Simulation summary

1. Mg4STe3 in Pmn21: r²SCAN volume of the conventional unit cell 490.2 Å³, number of atoms in the cell 16
2. Ga2Al2As3Sb in Fmm2: HISS cell volume 767.6 Å³, number of formula units Z 4
3. Cs2ThI8 in C2/m: r2SCAN+rVV10 conventional cell volume 1107 Å³, number of atoms in the cell 22, volume per atom 50.31 Å³
4. Mg2Zn3SSe4 in Cm: r²SCAN cell volume (20 atoms) 468.4 Å³
5. Li2Si2O5 in Ccc2: GGA-PBE volume of the unit cell 420.5 Å³, number of formula units Z 4, volume per atom 11.68 Å³
6. RuRh2Ni in P3m1: MACE-MPA-0 (machine-learned potential) unit-cell volume 53.27 Å³, number of atoms in the cell 4
7. MoP2 in I4/mcm: r²SCAN conventional cell volume 174.6 Å³, number of atoms in the cell 12
8. CdPo in F-43m: PET-MAD-S 1.6 (machine-learned potential) unit cell volume (Z = 4) 304.0 Å³, volume per atom 38.00 Å³